First-principles data

| Compound | Symmetry | System | Theory | Remark | E<sub>form</sub> [eV] |
|---|---|---|---|---|---|
| TlNiGaF6 | P312 | neutral Tl interstitial, 27-atom cell, from the pure elements | r2SCAN meta-GGA | - | 1.6 |
| trigonal Cd<sub>5</sub>Zn<sub>3</sub>S<sub>7</sub>Se | P3m1 | neutral Se-on-S antisite defect (SeS) (site 7 of 7), 48-atom supercell, referenced to the pure elements | r2SCAN meta-GGA | - | 0.2 |
| orthorhombic MgCd<sub>3</sub>O<sub>4</sub> | Cmmm | neutral vacant Mg site (VMg), 32-atom supercell, referenced to the pure elements | PET-OMat-S (machine-learned potential) | - | 6.3 |
| MgInBi | Pnma | neutral In-on-Bi antisite, 24-atom cell, from the pure elements | r2SCAN meta-GGA | - | 0.5 |
| rhombohedral Pt<sub>5</sub>Cu<sub>3</sub> | R-3m | neutral vacant Cu site (VCu), 32-atom supercell, Cu-rich conditions | HSE06 hybrid DFT | doubtful: it includes the strain energy of another functional's geometry | 1.3 |
| orthorhombic Be<sub>2</sub>PN<sub>3</sub> | Cmc2<sub>1</sub> | neutral vacant N site (VN), lattice site 4a (0 0.35 0.86), μ_N at the N-rich limit | r2SCAN meta-GGA | - | 4.6 |
| tetragonal Ca<sub>4</sub>InSb | P4/mmm | neutral vacant Ca site (VCa), 24-atom supercell, referenced to the pure elements | SevenNet-0 (machine-learned potential) | - | 1.4 |
| Mo5RuAgAl | Pmm2 | neutral Ag vacancy, 32-atom cell, from the pure elements | r2SCAN meta-GGA | - | 1.2 |
| orthorhombic SrNi<sub>5</sub>P<sub>3</sub> | Cmcm | neutral vacant Sr site (VSr), Sr-rich regime | r2SCAN meta-GGA | - | 3.3 |
| orthorhombic IrIn<sub>2</sub>O<sub>6</sub> | Pnnm | neutral F interstitial defect (F<sub>i</sub>), 36-atom supercell, referenced to the pure elements | r2SCAN meta-GGA | - | -0.6 |
| NaTi5Se8 | C2/m | neutral Se interstitial, 28-atom cell, from the pure elements | r²SCAN+SOC | doubtful: it includes the strain energy of another functional's geometry | 1.1 |
| tetragonal RuRhPt<sub>6</sub> | P4/mmm | neutral vacant Ru site (VRu), 32-atom supercell, referenced to the pure elements | r2SCAN meta-GGA | - | 0.3 |
| tetragonal BiCuOSe | P4/nmm | neutral vacant Se site (VSe), Se-rich regime | r2SCAN meta-GGA | - | 2.6 |
| monoclinic Pt<sub>3</sub>TeS<sub>2</sub>Se<sub>3</sub> | Cm | neutral S-on-Se antisite defect (SSe) (site 3 of 3), 27-atom supercell, referenced to the pure elements | r2SCAN meta-GGA | doubtful: it includes the strain energy of another functional's geometry | -0.1 |
| monoclinic Cd<sub>2</sub>Zn<sub>2</sub>TeSe<sub>3</sub> | C2 | neutral vacant Se site (VSe), 2b site (0, 0.74, 0.5), under Se-rich conditions | r²SCAN+rVV10 | - | 3.1 |
| tetragonal LaHfRh<sub>2</sub> | P4/mmm | neutral vacant Hf site (VHf), 32-atom supercell, referenced to the pure elements | PET-OMat-S (machine-learned potential) | - | 3.6 |
| SnGe5C2 | P1 | neutral Ge-on-C antisite (next to 4 Ge), 32-atom cell, from the pure elements | optB88-vdW | doubtful: it includes the strain energy of another functional's geometry | -0.7 |
| PtAgF6 | P-31c | neutral Pt vacancy, 48-atom cell, from the pure elements | OFR2 | doubtful: it includes the strain energy of another functional's geometry | 6.5 |
| rhombohedral MgRhF<sub>6</sub> | R-3 | neutral vacant Mg site (VMg), Mg-rich regime | r2SCAN meta-GGA | - | 9.9 |
| trigonal PtPbAsO<sub>6</sub> | P312 | neutral Li interstitial defect (Li<sub>i</sub>), 27-atom supercell, referenced to the pure elements | r²SCAN+rVV10 | doubtful: it includes the strain energy of another functional's geometry | -3.3 |
| orthorhombic Sr<sub>3</sub>Hf<sub>2</sub>O<sub>7</sub> | Ccce | neutral vacant O site (VO), O-rich regime | r2SCAN meta-GGA | - | 6.6 |
| BiSc3S6 | P21/m | neutral S vacancy, S-rich | r2SCAN meta-GGA | - | 1.8 |
| Sc4SeS3 | Pm-3m | neutral Se vacancy, 32-atom cell, from the pure elements | SevenNet-l3i5 (machine-learned potential) | - | 3.4 |
| orthorhombic TaWSe<sub>3</sub>Te | Imm2 | neutral vacant W site (VW), 24-atom supercell, referenced to the pure elements | r2SCAN meta-GGA | doubtful: it includes the strain energy of another functional's geometry | 3.0 |